r²SCAN+rVV10 gives HfZrO4(101) (P-1) [baddeleyite (-101)] with a ScAl3(110) (Pm-3m) overlayer a smallest cross-interface atomic separation of 1.86 Å and an interface dipole barrier of 0.45 eV.
DFT-r2SCAN predicts that cubic Zr3Pd3Sb4 (space group I-43d, cubic) (600 K) has a phonon frequency below which 50% of the heat is carried for a grain size of 100 nm of 46 cm^-1 and a phonon frequency below which 90% of the heat is carried for a grain size of 100 nm of 133 cm^-1.